DFT results

| crystal | symmetry | case | theory | remark | result | experiment |
|---|---|---|---|---|---|---|
| Hg2CdTe2S | Cmc21 | electrons | r2SCAN+SOC | The undoped crystal's own electrons and holes change the coefficient by 10 μV/K or more up to 10¹⁸ per cm³ at 600 K and up to 10¹⁹ at 900 K, and the second set's often at heavier doping and lower temperature too. Those values hang on the gap, and on giving electrons and holes the same relaxation time. r2SCAN usually makes a gap too narrow. HSE06 gives these bands a gap of 0.47 eV | max. power factor/τ (T = 300 K) 0.50 ×10¹⁰ W/(m K² s); max. power factor/τ (T = 600 K) 1.8 ×10¹⁰ W/(m K² s); max. power factor/τ (T = 900 K) 3.7 ×10¹⁰ W/(m K² s) | - |
| BaAg2ZrS4 | I222 | - | r2SCAN and r2SCAN+rVV10 | - | εs 13 | - |
| amorphous Y0.6Be0.4O1.11N0.12 on 4H-SiC | - | - | r2SCAN with hybrid band edges | a learned potential made the glass | hole tunneling barrier 1.584 eV | - |
| L12 ZrRh3 | - | - | optB86b-vdW | - | isotropic modulus of rigidity 119 GPa; isotropic Young's modulus 305 GPa; ν_iso 0.277; elastic stiffness constant C11 339 GPa; elastic stiffness constant C12 172 GPa; elastic stiffness constant C13 172 GPa | - |
| Cd2Zn3S2Se3 | R3m | - | PET-OMAD-S (machine-learned potential) | - | bulk elastic modulus 61 GPa | - |
| TaCo6Ga5 | Cmmm | - | DFT (r2SCAN) | - | calculated Eg (with SOC) 0.00 eV | - |
| Ti4NbPd3 | P4/mmm | - | DFT (r2SCAN) | - | intraband plasma frequency 2.98 eV; Fermi-surface rms average of vF 2.57 ×10⁵ m/s; product of electrical resistivity ρ and carrier mean free path λ 15.5 ×10⁻¹⁶ Ω m²; min. plasma freq. 2.18 eV; maximum Drude plasma frequency 3.31 eV; resistivity × MFP along the best axis 12.7 ×10⁻¹⁶ Ω m² | - |
| K3Mn2GeCl9 | P-3m1 | - | r2SCAN+U+rVV10 | - | magnetic moment per atom 0.0 Bohr magnetons per atom | - |
| SrTl3 | Pm-3m | - | PET-MAD-S 1.6 (machine-learned potential) | - | V/N 30 Å^3/atom | - |
| Ba4ZrO6 | R-3c | (01-12) surface, ending in half a plane of Ba over O, from the bulk band edges | DFT (r2SCAN) | - | surface ionization potential 3.1 eV | - |
| Ni7Si2Sb | I4/mmm | 121Sb Mössbauer spectrum | DFT (r2SCAN) | - | δIS (Sb, rel. to InSb) 3.45 mm/s; nuclear quadrupole coupling constant of antimony 0.31 mm/s; Vzz(Sb) -0.70 ×10²¹ V/m²; electric field gradient asymmetry η at the antimony nucleus 0.00 | - |
| Tl2HgThBr6 | R3 | - | r2SCAN+rVV10 shifted to the HSE06 gap | - | ordinary-ray index of refraction at a wavelength of 589 nm 2.01; refractive index for 589 nm light polarised parallel to the c-axis 2.10 | - |
| TbPtP | P-6m2 | - | DFT (r2SCAN) | - | Vzz(P) -4.39 ×10²¹ V/m²; electric field gradient asymmetry η at the phosphorus nucleus 0.00 | - |
| K2Sb4S7 | C2/c | at 300 K | r2SCAN+rVV10 | - | ω at 50% κph accumulation 26 cm⁻¹; ω at 90% κph accumulation 110 cm⁻¹ | - |
| V20Si4C7P(130) slab | Cmm2 | - | DFT (r2SCAN) | - | surface energy σ 3.1 J m-2 | - |
| Mg6GaAl | Amm2 | - | DFT (r2SCAN) | - | Vzz(Ga) -2.18 ×10²¹ V/m²; electric field gradient asymmetry η at the gallium nucleus 0.95; abs(CQ) for Ga 9.00 MHz; Ga NQR frequency ν_NQR (highest line) 5.14 MHz; Vzz(Al) -0.90 ×10²¹ V/m²; electric field gradient asymmetry η at the aluminum nucleus 0.74 | - |
| BeGaAlTe4 | I-4 | - | HISS+SOC | - | V/N 29 Å^3/atom | - |
| pyroxene CaZnGe2O6 | - | point defect V(Ca), in the growth that favours it most | r2SCAN with HSE06 band edges | further charges may be stable | formation energy at the VBM for charge state +2 4.04 eV; formation energy at the VBM for charge state 0 5.11 eV; formation energy at the VBM for charge state -1 5.36 eV; formation energy at the VBM for charge state -2 6.88 eV | - |
| Na2BaNp2O7 | I4/mmm | - | DFT (r2SCAN) | - | electron effective mass mn* (density of states) 7.1 m0; effective density of states in the conduction band at 300 K 4.8e+20 cm⁻³; energy of the next same-spin conduction band above the lowest conduction band 0.04 eV; mh* 2.7 m0; effective hole mass for density of states calculations 3.9 m0; valence band effective density of states Nv at 300 K 1.9e+20 cm⁻³ | - |
| HfYOxNy glass (Hf:Y = 70:30, O:N = 60:40) | - | - | r2SCAN with HSE06's shift | a learned potential made the glass | calculated optical gap E_opt from Tauc extrapolation 3.48 eV; n (λ = 633 nm) 2.349 | - |
| strontianite (strontium carbonate) | - | - | DFT (r2SCAN) | - | bulk elastic modulus 65 GPa | bulk modulus 58 GPa (strontianite, isothermal, pressure derivative assumed 4, DAC compression) |
| orthorhombic iridium(VI) fluoride | - | - | r2SCAN+rVV10 shifted to the HSE06 gap | - | refractive index for 589 nm light polarised parallel to the a-axis 1.95; refractive index n along [010] at λ = 589 nm 1.94; refractive index for 589 nm light polarised parallel to the c-axis 1.95 | - |
| MgAl5 | P-6m2 | - | DFT (r2SCAN) | - | n(Al 3p) per atom summed over filled states 2.1; occupied Al 3p band centre relative to EF -4.29 eV | - |
| Zr4Mo3Tc5 | P-6m2 | - | DFT (r2SCAN) | - | V/N 17 Å^3/atom | - |